## amorphous Ni0.76Si0.12W0.12
r²SCAN results
remark: a learned potential made the glass; some cells are partly ordered
lattice vibrational entropy at 300 K: 3.57 k_B per atom
ZPE: 38.1 meV atom⁻¹

## amorphous zinc tin oxide (Sn/(Zn+Sn) = 0.45)
r2SCAN+rVV10 results
remark: a learned potential made the glass
lattice vibrational entropy at 300 K: 2.60 k_B per atom
ZPE: 63.2 meV atom⁻¹

## amorphous Si50La21B19P10 oxide
r2SCAN+rVV10 results
remark: a learned potential made the glass
lattice vibrational entropy at 300 K: 2.00 k_B per atom
ZPE: 99.0 meV atom⁻¹

## amorphous Zn0.49Ge0.22Hf0.17Sn0.12Ox
r2SCAN+rVV10 results
remark: a learned potential made the glass
lattice vibrational entropy at 300 K: 2.54 k_B per atom
ZPE: 66.5 meV atom⁻¹

## amorphous Hf0.51Al0.34Si0.15Ox
r2SCAN+rVV10 results
remark: a learned potential made the glass
lattice vibrational entropy at 300 K: 2.04 k_B per atom
ZPE: 80.5 meV atom⁻¹

## amorphous Zn0.5Ge0.25W0.2Al0.05Ox
r2SCAN+rVV10 results
remark: a learned potential made the glass
lattice vibrational entropy at 300 K: 2.59 k_B per atom
ZPE: 70.4 meV atom⁻¹

## amorphous SiH (atomic ratio Si:H = 95:5, 2.381 g/cm3)
r2SCAN+rVV10 results
remark: a learned potential made the glass
lattice vibrational entropy at 300 K: 2.39 k_B per atom
ZPE: 66.6 meV atom⁻¹

## amorphous Se0.49Ge0.28Si0.23
r2SCAN+rVV10 results
remark: a learned potential made the glass
lattice vibrational entropy at 300 K: 4.25 k_B per atom
ZPE: 35.5 meV atom⁻¹

## amorphous Ge70Zr30 oxide
r2SCAN+rVV10 results
remark: a learned potential made the glass
lattice vibrational entropy at 300 K: 2.26 k_B per atom
ZPE: 76.0 meV atom⁻¹

## amorphous W0.68Ta0.21Si0.11
r²SCAN results
remark: a learned potential made the glass
lattice vibrational entropy at 300 K: 4.35 k_B per atom
ZPE: 29.2 meV atom⁻¹

## amorphous HfTiOx (Hf:Ti = 59:41)
r2SCAN+rVV10 results
remark: a learned potential made the glass
lattice vibrational entropy at 300 K: 2.27 k_B per atom
ZPE: 70.9 meV atom⁻¹

## amorphous W0.46Ta0.29N0.15Co0.1
r²SCAN results
remark: a learned potential made the glass
lattice vibrational entropy at 300 K: 4.03 k_B per atom
ZPE: 36.8 meV atom⁻¹

## amorphous Zn0.65Ge0.25W0.1Ox
r2SCAN+rVV10 results
remark: a learned potential made the glass
lattice vibrational entropy at 300 K: 2.66 k_B per atom
ZPE: 66.9 meV atom⁻¹

## amorphous As0.49Te0.3Se0.21
r2SCAN+rVV10 results
remark: a learned potential made the glass
lattice vibrational entropy at 300 K: 5.29 k_B per atom
ZPE: 23.7 meV atom⁻¹

## amorphous indium gallium tin oxide (Ga/(In+Ga+Sn) = 0.36, Sn/(In+Ga+Sn) = 0.16)
r2SCAN+rVV10 results
remark: a learned potential made the glass
lattice vibrational entropy at 300 K: 2.51 k_B per atom
ZPE: 65.5 meV atom⁻¹

## amorphous Al0.88Hf0.12Ox
r2SCAN+rVV10 results
remark: a learned potential made the glass
lattice vibrational entropy at 300 K: 1.67 k_B per atom
ZPE: 88.2 meV atom⁻¹

## amorphous Nb0.94Si0.06Ox
r2SCAN+rVV10 results
remark: a learned potential made the glass
lattice vibrational entropy at 300 K: 2.33 k_B per atom
ZPE: 73.0 meV atom⁻¹

## amorphous antimony-tellurium-selenium (20 at.% Sb, 20 at.% Te and 60 at.% Se)
r2SCAN+rVV10 results
remark: a learned potential made the glass
lattice vibrational entropy at 300 K: 5.59 k_B per atom
ZPE: 20.7 meV atom⁻¹

## amorphous Si58Ca16Ti15Al11 oxide
r2SCAN+rVV10 results
remark: a learned potential made the glass
lattice vibrational entropy at 300 K: 1.86 k_B per atom
ZPE: 93.1 meV atom⁻¹

## amorphous Te0.4Se0.38Sb0.22
r2SCAN+rVV10 results
remark: a learned potential made the glass
lattice vibrational entropy at 300 K: 5.80 k_B per atom
ZPE: 19.2 meV atom⁻¹

## amorphous BCH (atomic ratio B:C:H = 28:65:7, 3.063 g/cm3)
r2SCAN+rVV10 results
remark: a learned potential made the glass; the glass is under strong stress
lattice vibrational entropy at 300 K: 0.506 k_B per atom
ZPE: 172 meV atom⁻¹

## amorphous C75H25 at 2.478 g/cm³
r2SCAN+rVV10 results
remark: a learned potential made the glass
lattice vibrational entropy at 300 K: 0.473 k_B per atom
ZPE: 209 meV atom⁻¹

## amorphous Ge0.44Se0.28Te0.28
r2SCAN+rVV10 results
remark: a learned potential made the glass
lattice vibrational entropy at 300 K: 5.18 k_B per atom
ZPE: 23.5 meV atom⁻¹

## amorphous Se0.48S0.26As0.16Te0.1
r2SCAN+rVV10 results
remark: a learned potential made the glass
lattice vibrational entropy at 300 K: 4.98 k_B per atom
ZPE: 28.6 meV atom⁻¹